According to PBEsol+DMFT, Co2Pt3Ni4 in C2/m has a Sommerfeld constant of 151.11 mJ/(mol K²).
At the PBEsol+DMFT level, Ir3Ni3Cd2 in Pmmm shows a Sommerfeld constant of 42.752 mJ/(mol K²).
According to r2SCAN, La3RuTl in P63/m has a formation energy relative to the convex hull of 0.0 meV per atom, a cohesive energy per atom of 4.50 eV atom⁻¹, an electronic density of states at the Fermi level N(E_F) of 0.37 per eV per atom, a bare Sommerfeld coefficient of 4.30 mJ/(mol K²), a crystallographic density D_x of 7.90 g/cc and a ΔH_f (incl. SOC) of -0.483 eV atom⁻¹.
At the PBEsol+DMFT level, Li2LaRuO6 in Fm-3m shows a Sommerfeld constant of 15.13 mJ/(mol K²).